{"compound": "Mo2NaO4", "space_group": "P21/m, no. 11", "method": "r2SCAN+rVV10", "D_calc [g/cc]": 5.58, "atomization energy per atom [eV/atom]": 5.59}
{"compound": "Cd2V2O7", "space_group": "C2/m", "method": "r2SCAN", "D_calc [g/cc]": 4.71, "ΔE vs. competing phases [meV atom⁻¹]": -41, "atomization energy per atom [eV/atom]": 5.02}
{"compound": "Au4MgPt", "space_group": "Amm2, no. 38", "method": "r2SCAN", "D_calc [g/cc]": 16.53, "atomization energy per atom [eV/atom]": 3.81, "density of states at the Fermi energy [per eV per atom]": 0.26}
{"compound": "GdRh2Si", "space_group": "Pnma, no. 62", "method": "r2SCAN", "D_calc [g/cc]": 9.68, "ΔE vs. competing phases [meV atom⁻¹]": 68, "atomization energy per atom [eV/atom]": 5.89, "density of states at the Fermi energy [per eV per atom]": 0.29}
{"compound": "Al2GdNi", "space_group": "Cmcm, no. 63", "method": "r2SCAN", "D_calc [g/cc]": 6.22, "ΔE vs. competing phases [meV atom⁻¹]": -25, "atomization energy per atom [eV/atom]": 4.60, "density of states at the Fermi energy [per eV per atom]": 0.45}
{"compound": "HgLi2", "space_group": "P6/mmm, no. 191", "method": "r2SCAN", "D_calc [g/cc]": 6.94, "ΔE vs. competing phases [meV atom⁻¹]": 43, "atomization energy per atom [eV/atom]": 1.49, "density of states at the Fermi energy [per eV per atom]": 0.38}
{"compound": "rutile iron(II) fluoride", "space_group": "P42/mnm, no. 136", "method": "r2SCAN", "D_calc [g/cc]": 4.33, "atomization energy per atom [eV/atom]": 4.51, "measured": "density = 4.28 g/cm³ (rutile), cohesive energy = 4.29 eV per atom (heats of formation)"}
{"compound": "Al2SSe", "space_group": "R3m, no. 160", "method": "rev-vdW-DF2", "D_calc [g/cc]": 2.931, "nearest-neighbor distance averaged over all atoms [Å]": 2.395, "lattice parameter a [Å]": 3.666, "c [Å]": 24.10, "average distance from the Al site to its 4 nearest neighbors [Å]": 2.442}
{"compound": "LaRh2B2", "space_group": "Fddd", "method": "r2SCAN", "D_calc [g/cc]": 8.06, "atomization energy per atom [eV/atom]": 6.20, "density of states at the Fermi energy [per eV per atom]": 0.38}
{"compound": "IrLaZn", "space_group": "P-62m, no. 189", "method": "r2SCAN", "D_calc [g/cc]": 10.53, "ΔE vs. competing phases [meV atom⁻¹]": 23, "atomization energy per atom [eV/atom]": 4.83, "density of states at the Fermi energy [per eV per atom]": 0.46}
{"compound": "BiPb3", "space_group": "P-6m2, no. 187", "method": "r2SCAN", "D_calc [g/cc]": 11.09, "ΔE vs. competing phases [meV atom⁻¹]": 55, "atomization energy per atom [eV/atom]": 2.63, "density of states at the Fermi energy [per eV per atom]": 0.52}
{"compound": "Cu2La", "space_group": "P6/mmm, no. 191", "method": "r2SCAN+rVV10", "D_calc [g/cc]": 7.26, "ΔE vs. competing phases [meV atom⁻¹]": -29, "atomization energy per atom [eV/atom]": 4.34, "density of states at the Fermi energy [per eV per atom]": 0.57}